Computed values

Within r2SCAN, lacunar spinel AlMo$_4$S$_8$ [F$\bar{4}$3m] is found to have a S$_{vib}$ at 50 K of 14 J/(mol K), a S$_{vib}$ at 100 K of 65 J/(mol K), a S$_{vib}$ at 200 K of 187 J/(mol K), a S$_{vib}$ at 298 K of 289 J/(mol K), a S$_{vib}$ at 600 K of 495 J/(mol K) and a S$_{vib}$ at 1000 K of 656 J/(mol K).
Within r2SCAN, Zn$_4$B$_6$O$_{13}$ [I$\bar{4}$3m] is found to have a S$_{vib}$ at 50 K of 9 J/(mol K), a S$_{vib}$ at 100 K of 53 J/(mol K), a S$_{vib}$ at 200 K of 161 J/(mol K), a S$_{vib}$ at 298 K of 269 J/(mol K), a S$_{vib}$ at 600 K of 550 J/(mol K) and a S$_{vib}$ at 1000 K of 807 J/(mol K).
Within r²SCAN+U+rVV10, C4H6Mn2O6 [P21/c] is found to have a S$_{vib}$ at 50 K of 20 J/(mol K), a S$_{vib}$ at 100 K of 68 J/(mol K), a S$_{vib}$ at 200 K of 166 J/(mol K), a S$_{vib}$ at 298 K of 245 J/(mol K), a S$_{vib}$ at 600 K of 437 J/(mol K) and a S$_{vib}$ at 1000 K of 616 J/(mol K).
Within r2SCAN, CaBi$_2$HfO$_6$ [R3] is found to have a S$_{vib}$ at 50 K of 30 J/(mol K), a S$_{vib}$ at 100 K of 81 J/(mol K), a S$_{vib}$ at 200 K of 177 J/(mol K), a S$_{vib}$ at 298 K of 254 J/(mol K), a S$_{vib}$ at 600 K of 411 J/(mol K) and a S$_{vib}$ at 1000 K of 535 J/(mol K).
Within r2SCAN, CsPdF3 [Pm-3m] is found to have a S$_{vib}$ at 50 K of 17.0 J/(mol K), a S$_{vib}$ at 100 K of 53.5 J/(mol K), a S$_{vib}$ at 200 K of 116.0 J/(mol K), a S$_{vib}$ at 298 K of 160.0 J/(mol K), a S$_{vib}$ at 600 K of 243.0 J/(mol K) and a S$_{vib}$ at 1000 K of 306.0 J/(mol K).
AuAsSe [Pca2$_1$] was studied in r²SCAN+rVV10, where its S$_{vib}$ at 50 K equals 19.2 J/(mol K), its S$_{vib}$ at 100 K equals 46.5 J/(mol K), its S$_{vib}$ at 200 K equals 88.2 J/(mol K), its S$_{vib}$ at 298 K equals 116.1 J/(mol K), its S$_{vib}$ at 600 K equals 166.8 J/(mol K) and its S$_{vib}$ at 1000 K equals 204.9 J/(mol K).
Zn$_3$(AsO$_4$)$_2$ [P2$_1$/c] was studied in r2SCAN, where its S$_{vib}$ at 50 K equals 25 J/(mol K), its S$_{vib}$ at 100 K equals 81 J/(mol K), its S$_{vib}$ at 200 K equals 188 J/(mol K), its S$_{vib}$ at 298 K equals 277 J/(mol K), its S$_{vib}$ at 600 K equals 467 J/(mol K) and its S$_{vib}$ at 1000 K equals 623 J/(mol K).
LiFeSe$_4$O$_{10}$ [Pnc2] was studied in r²SCAN+U, where its S$_{vib}$ at 50 K equals 27 J/(mol K), its S$_{vib}$ at 100 K equals 93 J/(mol K), its S$_{vib}$ at 200 K equals 229 J/(mol K), its S$_{vib}$ at 298 K equals 339 J/(mol K), its S$_{vib}$ at 600 K equals 579 J/(mol K) and its S$_{vib}$ at 1000 K equals 773 J/(mol K).